First-principles data

| formula | space group | system | theory | isomer shift against EuF3 (Eu) [mm/s] | quadrupole coupling (Eu) [mm/s] | field gradient Vzz (Eu) [×10²¹ V/m²] | field gradient's asymmetry (Eu) |
|---|---|---|---|---|---|---|---|
| BaEuZn2O2Se2 | P3m1 | 151Eu Mössbauer spectrum | DFT-r2SCAN | -11.7 | 24.39 | 19.4 | 0.00 |
| EuCaI4 | P2/m | 151Eu Mössbauer spectroscopy | r²SCAN+rVV10 | -13.2 | 2.57 | 2.04 | 0.72 |
| BiAgEu | P63/mmc | 151Eu Mössbauer spectroscopy | r²SCAN+rVV10 | -11.4 | 1.37 | 1.09 | 0.00 |
| europium(II) borohydride | Pbcn | 151Eu Mössbauer spectroscopy | DFT-r2SCAN | -14.4 | 9.53 | 7.58 | 0.38 |
| EuCe2S2F4 | I4/mmm | 151Eu Mössbauer spectroscopy | DFT-r2SCAN | -12.0 | -3.26 | -2.59 | 0.20 |